Calculated properties

| compound | space group | system | method | remark | result |
|---|---|---|---|---|---|
| monoclinic Hf3O3N2 | Cm | N vacancy, 2a site at (0.82, 0, 0.06) | r2SCAN with HSE06 band edges | further charges may be stable | unpaired electrons (charge +3) 0.00; unpaired electrons (charge +2) 1; unpaired electrons (charge +1) 0.00; unpaired electrons (charge 0) 1 |
| monoclinic GeS | P21/m | H interstitial defect | r2SCAN+rVV10 with HSE06 band edges | The perfect crystal gains by a distortion that a defect or a carrier set off in another calculation, so it is probably unstable at 0 K, and these numbers are for the undistorted form | unpaired electrons (charge +1) 0.00; unpaired electrons (charge 0) 1 |
| pseudocubic Si3P4 | P-43m | P vacancy | r2SCAN with HSE06 band edges | - | unpaired electrons (charge +1) 0.00; unpaired electrons (charge 0) 1; unpaired electrons (charge -1) 0.00 |
| rhombohedral Ba2SrTeO6 | R-3 | substitutional vanadium on the Te site | r2SCAN with HSE06 band edges | further charges may be stable | unpaired electrons (charge +1) 0.00; unpaired electrons (charge -1) 0.00; unpaired electrons (charge -2) 1 |
| cristobalite-type BAsO4 | I-4 | As vacancy | r2SCAN with HSE06 band edges | further charges may be stable | unpaired electrons (charge +3) 2; unpaired electrons (charge +2) 1; unpaired electrons (charge +1) 0.00; unpaired electrons (charge -1) 0.00; unpaired electrons (charge -3) 0.00; unpaired electrons (charge -5) 0.00 |
| orthorhombic Ca3AlP3 | Pnma | interstitial P | r2SCAN with HSE06 band edges | further charges may be stable | unpaired electrons (charge +3) 0.00; unpaired electrons (charge +2) 1; unpaired electrons (charge +1) 0.00; unpaired electrons (charge 0) 1; unpaired electrons (charge -1) 0.00 |
| double perovskite La2ZnPtO6 | - | Pt vacancy | r2SCAN with HSE06 band edges | further charges may be stable | unpaired electrons (charge +2) 0.00; unpaired electrons (charge 0) 0.00; unpaired electrons (charge -3) 1; unpaired electrons (charge -4) 0.00 |
| monoclinic SrV2O6 | C2/m | substitutional La on the Sr site | r2SCAN with HSE06 band edges | The perfect crystal gains by a distortion that a defect or a carrier set off in another calculation, so it is probably unstable at 0 K, and these numbers are for the undistorted form | unpaired electrons (charge +1) 0.00; unpaired electrons (charge 0) 1 |
| monoclinic Ba2SiSe4 | P21/m | substitutional K on the Ba site, on the 2e position, fractional coordinates 0.3, 0.25, 0.58 | r2SCAN+rVV10 with HSE06 band edges | further charges may be stable | unpaired electrons (charge 0) 1; unpaired electrons (charge -1) 0.00 |
| post-aragonite BaCO3 | - | Ba vacancy | r2SCAN with HSE06 band edges | - | unpaired electrons (charge 0) 0.00; unpaired electrons (charge -1) 1; unpaired electrons (charge -2) 0.00 |
| triclinic Bi3SbO7 | P-1 | substitutional Cr on the Sb site, 1a site at (0, 0, 0) | r2SCAN with HSE06 band edges | - | unpaired electrons (charge +1) 0.00; unpaired electrons (charge 0) 1; unpaired electrons (charge -1) 2; unpaired electrons (charge -2) 3 |
| orthorhombic TlVO(SO4)2 | P212121 | substitutional F on the O site, 4a site at (0.21, 0.23, 0.62) | r2SCAN with HSE06 band edges | further charges may be stable | unpaired electrons (charge +1) 0.00; unpaired electrons (charge 0) 1 |
| rhombohedral KScO2 | R-3m | interstitial O | r2SCAN with HSE06 band edges | further charges may be stable | unpaired electrons (charge +1) 1; unpaired electrons (charge 0) 0.00; unpaired electrons (charge -2) 0.00 |
| monoclinic LaTaO4 | - | substitutional Ti on the Ta site | r2SCAN with HSE06 band edges | - | unpaired electrons (charge +2) 1; unpaired electrons (charge +1) 0.00; unpaired electrons (charge -1) 0.00; unpaired electrons (charge -2) 1 |
| beta-GeS2 | P21/c | Sb on Ge's site, site 4e at 0.34 0.5 0.7 | r2SCAN+rVV10 with HSE06 band edges | - | unpaired electrons (charge +1) 0.00; unpaired electrons (charge 0) 1; unpaired electrons (charge -1) 0.00 |
| tetragonal ordered Mg0.5Cd0.5Se | P-4m2 | Cd on the Se site | r2SCAN+rVV10 with HSE06 band edges | further charges may be stable | unpaired electrons (charge +2) 0.00; unpaired electrons (charge +1) 1; unpaired electrons (charge 0) 0.00 |
| cubic Ca6SnO8 | Fm-3m | Ca vacancy | r2SCAN with HSE06 band edges | further charges may be stable | unpaired electrons (charge +2) 0.00; unpaired electrons (charge -1) 1; unpaired electrons (charge -2) 0.00 |
| monoclinic Ba2TiO4 | - | O vacancy, on the 4e position, fractional coordinates 0.33, 0.24, 0.81 | r2SCAN with HSE06 band edges | further charges may be stable | unpaired electrons (charge +2) 0.00; unpaired electrons (charge +1) 1; unpaired electrons (charge 0) 0.00; unpaired electrons (charge -1) 1 |
| tetragonal BeZnSi2As4 | I-4 | As vacancy | r2SCAN with HSE06 band edges | - | unpaired electrons (charge +1) 0.00; unpaired electrons (charge 0) 1; unpaired electrons (charge -1) 0.00 |
| In2Se3 | Cc | As on Se's site, site 4a at 0.18 0.08 0.39 | r2SCAN+rVV10 with HSE06 band edges | - | unpaired electrons (charge 0) 1; unpaired electrons (charge -1) 0.00 |
| Sr2MgH6 | P-3m1 | Sc on Mg's site | r2SCAN with HSE06 band edges | further charges may be stable | unpaired electrons (charge +1) 0.00; unpaired electrons (charge 0) 1 |
| cubic SrSnF6 | Fm-3m | F vacancy | r2SCAN with HSE06 band edges | - | unpaired electrons (charge +1) 0.00; unpaired electrons (charge 0) 1; unpaired electrons (charge -1) 0.00 |
| double perovskite Sr2InNbO6 | P21/c | Sr vacancy | r2SCAN with HSE06 band edges | - | unpaired electrons (charge +2) 2; unpaired electrons (charge +1) 1; unpaired electrons (charge 0) 0.00; unpaired electrons (charge -1) 1; unpaired electrons (charge -2) 0.00 |
| rhombohedral Li8PbO6 | R-3 | Li vacancy, frac. coords [0.02, 0.37, 0.88], Wyckoff symbol 18f | r2SCAN with HSE06 band edges | further charges may be stable | unpaired electrons (charge 0) 1; unpaired electrons (charge -1) 0.00 |
| tetragonal AgZn2GaO4 | I-42m | substitutional N on the O site | r2SCAN with HSE06 band edges | further charges may be stable | unpaired electrons (charge +1) 0.00; unpaired electrons (charge 0) 1 |
| kesterite Ag2ZnGeS4 | - | substitutional Al on the Zn site | r2SCAN with HSE06 band edges | further charges may be stable | unpaired electrons (charge +1) 0.00; unpaired electrons (charge 0) 1 |
| trigonal ScTiSbO6 | P-31c | substitutional Al on the Ti site | r2SCAN with HSE06 band edges | further charges may be stable | unpaired electrons (charge 0) 1; unpaired electrons (charge -1) 0.00 |
| LiNbO3-type MgTiO3 | - | Mg vacancy | r2SCAN with HSE06 band edges | - | unpaired electrons (charge +3) 1; unpaired electrons (charge +2) 0.00; unpaired electrons (charge +1) 1; unpaired electrons (charge 0) 0.00; unpaired electrons (charge -2) 0.00 |
| 4H-SiC | - | Ni interstitial defect | r2SCAN with HSE06 band edges | further charges may be stable | unpaired electrons (charge +2) 2; unpaired electrons (charge +1) 1; unpaired electrons (charge 0) 0.00 |
| monoclinic P2Te2O9 | Cc | Te vacancy, 4a site at (0.03, 0.47, 0.06) | r2SCAN with HSE06 band edges | further charges may be stable | unpaired electrons (charge 0) 0.00; unpaired electrons (charge -1) 1; unpaired electrons (charge -2) 0.00; unpaired electrons (charge -4) 0.00 |
| rutile SnO2 | P42/mnm | Sn vacancy | r2SCAN with HSE06 band edges | - | unpaired electrons (charge +4) 0.00; unpaired electrons (charge +2) 0.00; unpaired electrons (charge +1) 1; unpaired electrons (charge 0) 0.00; unpaired electrons (charge -2) 2; unpaired electrons (charge -3) 1 |
| monoclinic Zn4V2O9 | P21 | substitutional Si on the vanadium site, 2a site at (0.36, 0.19, 0.52) | r2SCAN with HSE06 band edges | - | unpaired electrons (charge 0) 1; unpaired electrons (charge -1) 0.00 |